| Compound | Symmetry | System | Functional | Remark | Result |
|---|---|---|---|---|---|
| CsKAuF6 | Cm | - | r²SCAN shifted to the HSE06 gap | - | long-wavelength index of refraction 1.67; high-frequency dielectric constant ε_∞ 2.80; 589 nm refractive index 1.72; static electronic birefringence 0.101; Δn at 589 nm 0.149; energy at which direct absorption first reaches 1 per micrometre 2.65 eV |
| SrCuBi | P63/mmc | (10-12) surface | BEEF-vdW, on RPBE's structures | - | H adsorption energy (BEEF-vdW) -0.62 eV; CH3 adsorption energy (BEEF-vdW) 0.14 eV; ΔE_H* − ΔE_CH3* (BEEF-vdW) -0.76 eV |
| Ca2SnSe4 | Pnma | - | r²SCAN+rVV10 | - | formation energy relative to the convex hull 37 meV atom⁻¹; atomisation energy per atom 4.16 eV/atom; ρ 4.07 g/cc; formation energy with SOC -1.486 eV/atom |
| C4H4BrN2NaO3 | C2/c | Cl_O center, site (0.15, 0.36, 0.86), multiplicity 8, Wyckoff letter f | r²SCAN+rVV10 with HSE06 band edges | - | ZPL energy for electron capture by the +1 charge state 2.70 eV; lattice reorganization energy λ (e⁻ capture, initial q = +1) 0.79 eV; mean phonon energy E_ph for capture of an electron by the +1 charge state 138 meV; classical energy barrier to non-radiative electron capture by the defect in charge state +1 1.15 eV; emission peak energy for radiative electron capture in charge state +1 1.91 eV; PL band width W(300 K) for electron capture by the +1 state 0.78 eV |
| F-43m GaAs(100) on P21/m HfSe3(001) | - | - | r²SCAN+rVV10 with HSE06 band edges | - | VBM of the film relative to the substrate 0.387 eV; CBM of the film relative to the substrate 0.866 eV |
| W3TaGeSi7 | P4mm | - | PET-MAD-S 1.6 (machine-learned potential) | - | ΔE_f -0.28 eV/atom |
| La_Si at the SiO2/Si(001) interface, interface model with a dimer | - | impurity sheet density 1.69×10¹⁴ cm⁻² | r²SCAN | includes band bending; a lone dopant may differ; an idealized interface; this method failed its lab check | dopant-induced potential step at the SiO2/Si interface (positive when SiO2 bands rise relative to Si) -0.77 eV |
| Nb3S4 | Pmma | - | r²SCAN | - | ρ 5.44 g/cc; energy above the convex hull of competing phases 50 meV atom⁻¹; atomisation energy per atom 5.70 eV/atom; DOS at E_F 0.18 per eV per atom |